Task: estimate the r2SCAN meta-GGA result for Ga23O27N5 [P1].
Answer: energy above hull 68 meV/atom, cohesive energy 4.78 eV/atom and density 6.17 g/cm³

Task: estimate the r²SCAN+rVV10 result for cubic Ag8Se6S [Pm-3].
Answer: energy above hull 92 meV/atom, cohesive energy 2.99 eV/atom and density 6.31 g/cm³

Task: estimate the r²SCAN+U result for triclinic PuVF6 [P-1].
Answer: energy above hull 68 meV/atom, density 6.16 g/cm³ and formation energy with spin-orbit coupling -3.614 eV/atom

Q: What does r2SCAN meta-GGA give for rhombohedral Cs2Pb(CO3)2 [R-3m]?
A: The energy above hull is 31 meV/atom, the cohesive energy is 5.00 eV/atom, the density is 5.07 g/cm³ and the formation energy with spin-orbit coupling is -1.652 eV/atom.

Task: estimate the r2SCAN meta-GGA result for rhombohedral Li2Tl2MgF6 [R-3m].
Answer: energy above hull 71 meV/atom, cohesive energy 4.13 eV/atom, density 5.92 g/cm³ and formation energy with spin-orbit coupling -2.790 eV/atom

Q: What does r²SCAN+rVV10 give for monoclinic TlPbNpBr6 [Cc]?
A: The energy above hull is 60 meV/atom, the cohesive energy is 3.53 eV/atom, the density is 6.22 g/cm³ and the formation energy with spin-orbit coupling is -1.309 eV/atom.

Task: estimate the r²SCAN+rVV10 result for Sr12Bi4PN3 [Im-3m].
Answer: energy above hull 39 meV/atom, cohesive energy 3.67 eV/atom, density 5.38 g/cm³ and formation energy with spin-orbit coupling -1.083 eV/atom

Task: estimate the r2SCAN meta-GGA result for trigonal Zn3SnS2F6 [P-3m1].
Answer: energy above hull 75 meV/atom, cohesive energy 3.62 eV/atom, density 4.52 g/cm³ and formation energy with spin-orbit coupling -2.043 eV/atom

Q: What does r²SCAN+rVV10 give for CdSbAt [P21/m]?
A: The energy above hull is 38 meV/atom, the density is 6.30 g/cm³ and the formation energy with spin-orbit coupling is -0.209 eV/atom.

Experimentally, Na2SnS3·7H2O (P-1) has a density of 1.97 g/cm³ (triclinic, directly measured).
Q: What does r²SCAN+rVV10 give for Na2SnS3·7H2O [P-1]?
A: The energy above hull is 6 meV/atom, the cohesive energy is 3.56 eV/atom, the density is 2.01 g/cm³ and the formation energy with spin-orbit coupling is -1.058 eV/atom.

Q: What does r2SCAN meta-GGA give for cubic Ac2Sn2O7 [Fd-3m]?
A: The energy above hull is 0.0 meV/atom, the cohesive energy is 5.80 eV/atom, the density is 8.18 g/cm³ and the formation energy with spin-orbit coupling is -2.755 eV/atom.

Q: What does r2SCAN meta-GGA give for monoclinic LiTlMoO4 [Cm]?
A: The energy above hull is 1 meV/atom, the cohesive energy is 4.95 eV/atom, the density is 4.92 g/cm³ and the formation energy with spin-orbit coupling is -1.975 eV/atom.

Q: What does r²SCAN+rVV10 give for triclinic C21H14BrNO [P-1]?
A: The energy above hull is 256 meV/atom, the cohesive energy is 5.35 eV/atom and the density is 1.63 g/cm³.

Task: estimate the r2SCAN meta-GGA result for monoclinic cesium zinc orthophosphate (CsZnPO4) [P21/c].
Answer: energy above hull 0.0 meV/atom, cohesive energy 4.73 eV/atom and density 4.18 g/cm³

Task: estimate the r²SCAN+rVV10 result for LiTlHgF4 [P21/m].
Answer: energy above hull 62 meV/atom, cohesive energy 3.31 eV/atom, density 7.63 g/cm³ and formation energy with spin-orbit coupling -2.090 eV/atom

Q: What does r²SCAN+rVV10 give for rhombohedral K3SbSeS3 [R3c]?
A: The energy above hull is 0.0 meV/atom, the cohesive energy is 3.25 eV/atom, the density is 2.95 g/cm³ and the formation energy with spin-orbit coupling is -1.063 eV/atom.

Q: What does r²SCAN+rVV10 give for monoclinic Tl4BiCl7 [C2/m]?
A: The energy above hull is 64 meV/atom, the cohesive energy is 2.95 eV/atom, the density is 5.80 g/cm³ and the formation energy with spin-orbit coupling is -1.098 eV/atom.

Task: estimate the r²SCAN+rVV10 result for monoclinic CuN4O10 [P21/m].
Answer: energy above hull 16 meV/atom, cohesive energy 3.78 eV/atom and density 2.69 g/cm³

Q: What does r2SCAN meta-GGA give for trigonal Rb3DyV2O8 [P-3m1] (remark: 4f levels left out)?
A: The energy above hull is 0.0 meV/atom and the density is 4.41 g/cm³.

Q: What does r²SCAN+U+rVV10 give for triclinic LiNiCl4 [P-1]?
A: The energy above hull is 102 meV/atom and the density is 2.92 g/cm³.

Q: What does r²SCAN+U give for orthorhombic Cs2RbCoF6 [Immm]?
A: The energy above hull is 0.0 meV/atom and the density is 4.50 g/cm³.

Experiment gives CoSn (P6/mmm) a formation enthalpy of -7 kcal/mol (298 K).
Task: estimate the r2SCAN meta-GGA result for orthorhombic CoSn [Pnma].
Answer: energy above hull 147 meV/atom, cohesive energy 3.85 eV/atom, density 8.70 g/cm³ and formation energy with spin-orbit coupling 0.148 eV/atom

Task: estimate the r²SCAN+rVV10 result for monoclinic SnH2F4 [Cc].
Answer: energy above hull 44 meV/atom, cohesive energy 3.64 eV/atom, density 3.58 g/cm³ and formation energy with spin-orbit coupling -1.961 eV/atom

Q: What does r2SCAN meta-GGA give for monoclinic Ag2TiF7 [C2/c]?
A: The energy above hull is 33 meV/atom, the cohesive energy is 4.10 eV/atom and the density is 5.13 g/cm³.